Task: estimate the GGA-PBEsol result for Al₂GaP₃ [Cc].
Answer: volume of the conventional unit cell (24 atoms) 488.5 Å³

Q: What does AM05 give for Zn₂LaSi₂ [P4/mmm]?
A: The volume of the conventional unit cell is 90.55 Å³ and the number of atoms in the cell is 5.

Task: estimate the B3LYP result for CsAg₅Te₃ [P4₂/mnm].
Answer: volume of the conventional unit cell (36 atoms) 1146 Å³

Q: What does r²SCAN give for Sr2FeO3H [Immm]?
A: The volume of the conventional unit cell is 180.0 Å³ and the number of formula units Z is 2.